First-principles data

Formula & Symmetry & Method & Result \\
\hline
Rh$_2$Si$_4$Zr$_3$ & C2/m & DFT-r2SCAN & energy above hull 42 meV/atom; cohesive energy 6.16 eV/atom; states at Fermi level 0.38 per eV per atom; unenhanced Sommerfeld coefficient 8.10 mJ/(mol K²); density 6.67 g/cm³ \\
In$_2$SeTe & I4$_1$/amd & r2SCAN+rVV10 & energy above hull 85 meV/atom; cohesive energy 3.09 eV/atom; states at Fermi level 0.45 per eV per atom; unenhanced Sommerfeld coefficient 4.24 mJ/(mol K²); density 6.63 g/cm³; formation energy with spin-orbit coupling -0.456 eV/atom \\
Ti5VSe10 & P-1 & DFT-r2SCAN & energy above hull 2 meV/atom; cohesive energy 4.64 eV/atom; states at Fermi level 0.32 per eV per atom; unenhanced Sommerfeld coefficient 12.0 mJ/(mol K²); density 5.23 g/cm³ \\
P$_3$Sc$_7$ & P6$_3$mc & DFT-r2SCAN & energy above hull 9 meV/atom; cohesive energy 4.90 eV/atom; states at Fermi level 0.56 per eV per atom; unenhanced Sommerfeld coefficient 13.2 mJ/(mol K²); density 3.42 g/cm³ \\
Rh2PtIn & I-4m2 & DFT-r2SCAN & energy above hull 52 meV/atom; cohesive energy 5.02 eV/atom; states at Fermi level 0.73 per eV per atom; unenhanced Sommerfeld coefficient 6.88 mJ/(mol K²); density 13.78 g/cm³; formation energy with spin-orbit coupling -0.268 eV/atom \\
Y3ScSi2C & Immm & DFT-r2SCAN & energy above hull 44 meV/atom; cohesive energy 5.52 eV/atom; states at Fermi level 0.07 per eV per atom; unenhanced Sommerfeld coefficient 1.19 mJ/(mol K²); density 4.08 g/cm³ \\
B$_4$Ru$_4$Sm & I4$_1$/acd & DFT-r2SCAN & energy above hull 16 meV/atom; states at Fermi level 0.76 per eV per atom; unenhanced Sommerfeld coefficient 16.20 mJ/(mol K²); density 9.43 g/cm³ \\
Ag12AlSn3 & P4/mmm & DFT-r2SCAN & energy above hull 51 meV/atom; cohesive energy 2.96 eV/atom; states at Fermi level 0.29 per eV per atom; unenhanced Sommerfeld coefficient 11.0 mJ/(mol K²); density 9.51 g/cm³; formation energy with spin-orbit coupling 0.032 eV/atom \\
MnRh2Al8 & Immm & DFT-r2SCAN & energy above hull 25 meV/atom; cohesive energy 4.46 eV/atom; states at Fermi level 0.20 per eV per atom; unenhanced Sommerfeld coefficient 5.3 mJ/(mol K²); density 4.88 g/cm³ \\
Au$_3$Ba$_2$Sn & Pmm2 & DFT-r2SCAN & energy above hull 42 meV/atom; cohesive energy 3.70 eV/atom; states at Fermi level 0.37 per eV per atom; unenhanced Sommerfeld coefficient 5.28 mJ/(mol K²); density 9.25 g/cm³; formation energy with spin-orbit coupling -0.764 eV/atom \\
Ga$_5$LiRh & P4/mmm & DFT-r2SCAN & energy above hull 31 meV/atom; cohesive energy 3.39 eV/atom; states at Fermi level 0.34 per eV per atom; unenhanced Sommerfeld coefficient 5.67 mJ/(mol K²); density 6.75 g/cm³ \\
CuGa$_4$Ir$_5$ & P4/mmm & DFT-r2SCAN & energy above hull 36 meV/atom; cohesive energy 5.43 eV/atom; states at Fermi level 0.26 per eV per atom; unenhanced Sommerfeld coefficient 6.1 mJ/(mol K²); density 15.88 g/cm³; formation energy with spin-orbit coupling -0.320 eV/atom \\